Calculated properties

Sc2MgNb in Cmmm, orthorhombic was studied in r²SCAN, where its shear modulus μ equals 27.1 GPa, its Young's modulus equals 71.4 GPa, its lateral contraction ratio ν equals 0.32, its calculated density equals 3.92 g/cc, its bulk modulus under hydrostatic loading equals 64.7 GPa and its universal elastic anisotropy (AU) equals 3.8. CuSnSbO6 in P42nm, tetragonal was studied in r²SCAN, where its B0 equals 199 GPa. Sr3Pd2Sb3 in Cmcm, orthorhombic was studied in r2SCAN+rVV10, where its C11 equals 118 GPa, its C12 equals 38.5 GPa, its C13 equals 40.0 GPa, its C22 equals 98.0 GPa, its C23 equals 30.5 GPa and its C33 equals 106 GPa. ZnPbSn2P3Sb in P1, triclinic was studied in HSE06, where its average volume per atom equals 27.5 Å³/atom. Within HSE06, Zn3TeO6 in C2/c, monoclinic is found to have a calculated Eg of 3.22 eV. ordered Mg0.5Cd0.5Sc4Zr in I4/mmm, tetragonal (ε_biax = +1.6% in the (110) plane, all other strains zero) was studied in HISS, where its calculated Eg equals 0.00 eV. Within r2SCAN with spin–orbit coupling, electrons in Ba3V2Se8 in R-3m (remark: The undoped crystal's own electrons and holes change the coefficient by 10 μV/K or more up to 10¹⁹ per cm³ at 900 K, and the second set's often at heavier doping and lower temperature too. Those values, of which some even have their sign reversed, hang on the gap, and on giving electrons and holes the same relaxation time. r2SCAN usually makes a gap too narrow. HSE06 gives these bands a gap of 1.50 eV) is found to have a thermopower at 600 K for a doping level of 1e+18 cm⁻³ of -733 μV K⁻¹, a thermopower at 600 K for a doping level of 1e+19 cm⁻³ of -542 μV K⁻¹, a thermopower at 600 K for a doping level of 1e+20 cm⁻³ of -344 μV K⁻¹ and a thermopower at 600 K for a doping level of 1e+21 cm⁻³ of -142 μV K⁻¹. ordered BeGeAs1.5P0.5 in C2, monoclinic (temperature: 300, mass of: Be, mass: 24.3) was studied in Boltzmann equation in r2SCAN, with Be's mass set to 24.3, where its directionally averaged κL at 300 K from the r2SCAN phonon BTE with one element's mass altered equals 35.41 W/mK, its lattice thermal conductivity along the most conductive direction at 300 K (BTE, r2SCAN, atomic mass of one element changed) equals 36.24 W/mK, its r2SCAN BTE phonon thermal conductivity κph in the direction of poorest heat conduction at 300 K, with one element assigned a different mass equals 34.53 W/mK, its κ_lat anisotropy ratio (max/min) at 300 K from the r2SCAN phonon BTE with mass substitution on a single element equals 1.05, its r2SCAN BTE isotope-pure κph at T = 300 K, averaged over directions, with one element assigned a different mass equals 37.01 W/mK and its average phonon linewidth-to-frequency ratio at 300 K from the r2SCAN Boltzmann transport equation with the mass of one element modified equals 0.40 %. YbPuGe2O7 in C2 was studied in r2SCAN+U, where its 5f orbital population per Pu atom (occupied states) equals 5.1, its normalized first moment of the occupied Pu 5f projected density of states about EF equals -1.42 eV, its 4s orbital population per Ge atom (occupied states) equals 0.5, its normalized first moment of the occupied Ge 4s projected density of states about EF equals -9.21 eV, its 4p orbital population per Ge atom (occupied states) equals 1.0 and its normalized first moment of the occupied Ge 4p projected density of states about EF equals -6.21 eV. C14H11N5 in P-1 was studied in r2SCAN+rVV10, where its NN C–H separation equals 1.08 Å, its NN C–N separation equals 1.16 Å and its distance between nearest carbon atoms equals 1.39 Å. Within r2SCAN+rVV10, Ag2CdSiSe4 in I-42m, tetragonal is found to have a K/μ of 4.52, a longitudinal sound velocity of 3.67 km s⁻¹, a vt of 1.52 km s⁻¹, a vm of 1.72 km s⁻¹, a Debye temperature θD of 174 K and a minimum phonon thermal conductivity of 0.43 W/mK. Within r²SCAN, Tb2Ti2O5S2 in I4/mmm, tetragonal (600 K) is found to have a 50% quantile of the κL-weighted phonon frequency distribution for a 100 nm grain size of 87 cm⁻¹ and a 90% quantile of the κL-weighted phonon frequency distribution for a 100 nm grain size of 372 cm⁻¹.